Simulation summary

Task: estimate the DFT (r2SCAN) result for Al₂Ge₄La₃ (C2/m).
Answer: mean Bader charge (La) 1.37 e, mean Bader charge (Al) 0.91 e and mean Bader charge (Ge) -1.48 e

Task: estimate the r²SCAN+rVV10 result for Hg₃I₃P (Pm).
Answer: mean Bader charge (Hg) 0.36 e, mean Bader charge (P) -0.11 e and mean Bader charge (I) -0.33 e

Task: estimate the r²SCAN+rVV10 result for Br₂HLaO (P2₁/m).
Answer: mean Bader charge (La) 2.12 e, mean Bader charge (O) -1.30 e, mean Bader charge (H) 0.59 e and mean Bader charge (Br) -0.71 e

Q: What does DFT (r2SCAN) give for Fe₃IrP₈ (P2/m)?
A: The mean Bader charge (Fe) is 0.38 e, the mean Bader charge (Ir) is -0.11 e and the mean Bader charge (P) is -0.13 e.